Computed values

Within DFT-PBEsol, NiRhTi2 [P4/mmm] is found to have a unit cell volume (4 atoms) of 55.04 Å³.
PdPtSn8 [C222] was studied in DFT (r2SCAN), where its unit cell volume (Z = 2) equals 481.0 Å³ and its volume per atom equals 24.05 Å³.
Within DFT (r2SCAN), Pd2BaGe2 [I4/mmm] is found to have a cell volume V (Z = 2) of 222.9 Å³.
Within r²SCAN+rVV10, Sn2SrCl6 [Amm2] is found to have a cell volume V of 464.2 Å³, a number of formula units Z of 2 and a volume per atom of 25.79 Å³.